{"formula": "SrTcO3", "sg": "No. 62", "xc": "r2SCAN", "Tc NQCC (absolute value) [MHz]": 1.08, "highest Tc NQR frequency [MHz]": 0.176}
{"formula": "TiCoPt", "sg": "Cmcm", "xc": "r2SCAN", "Co NQCC (absolute value) [MHz]": 28.1, "highest Co NQR frequency [MHz]": 5.90}
{"formula": "CsPr(SO4)2", "sg": "Pnna", "xc": "r2SCAN", "S NQCC (absolute value) [MHz]": 0.906, "highest S NQR frequency [MHz]": 0.455}
{"formula": "Mg2IrAl3", "sg": "P63/mmc", "xc": "r2SCAN", "Al NQCC (absolute value) [MHz]": 9.23, "highest Al NQR frequency [MHz]": 2.63}
{"formula": "Cu2Cr3SbS8", "sg": "R-3m", "xc": "r2SCAN", "Cr NQCC (absolute value) [MHz]": 7.48, "highest Cr NQR frequency [MHz]": 3.75, "Sb-site Vzz [×10²¹ V/m²]": 0.28, "EFG asymmetry parameter η at the Sb site": 0.00, "Sb NQCC (absolute value) [MHz]": 3.67, "highest Sb NQR frequency [MHz]": 1.10}
{"formula": "GaAlVF6", "sg": "No. 149", "xc": "r²SCAN+U", "Al NQCC (absolute value) [MHz]": 1.20, "highest Al NQR frequency [MHz]": 0.359, "V-site Vzz [×10²¹ V/m²]": 1.58, "EFG asymmetry parameter η at the V site": 0.00, "V NQCC (absolute value) [MHz]": 1.99, "highest V NQR frequency [MHz]": 0.427}
{"formula": "CsRbBeF4", "sg": "No. 11", "xc": "r2SCAN", "Rb NQCC (absolute value) [MHz]": 11.2, "highest Rb NQR frequency [MHz]": 5.61, "Be-site Vzz [×10²¹ V/m²]": 0.107, "EFG asymmetry parameter η at the Be site": 0.26, "Be NQCC (absolute value) [MHz]": 0.136, "highest Be NQR frequency [MHz]": 0.069}
{"formula": "CaNb2O3(PO4)2", "sg": "No. 15", "xc": "r2SCAN", "Nb NQCC (absolute value) [MHz]": 35.7, "highest Nb NQR frequency [MHz]": 5.74, "P-site Vzz [×10²¹ V/m²]": -2.26, "EFG asymmetry parameter η at the P site": 0.56}
{"formula": "TiPdSb", "sg": "No. 189", "xc": "r2SCAN", "Pd NQCC (absolute value) [MHz]": 11.7, "highest Pd NQR frequency [MHz]": 3.11}
{"formula": "KNaSnBr6", "sg": "No. 163", "xc": "r²SCAN+rVV10", "Na NQCC (absolute value) [MHz]": 0.634, "highest Na NQR frequency [MHz]": 0.317, "Sn-site Vzz [×10²¹ V/m²]": -0.34, "EFG asymmetry parameter η at the Sn site": 0.00, "Br-site Vzz [×10²¹ V/m²]": 38.6, "EFG asymmetry parameter η at the Br site": 0.17}
{"formula": "MgNiFe4O8", "sg": "R3m", "xc": "r²SCAN+U", "Ni NQCC (absolute value) [MHz]": 4.21, "highest Ni NQR frequency [MHz]": 2.11}
{"formula": "Ca2IrIn3", "sg": "No. 194", "xc": "r2SCAN", "In NQCC (absolute value) [MHz]": 274, "highest In NQR frequency [MHz]": 45.5}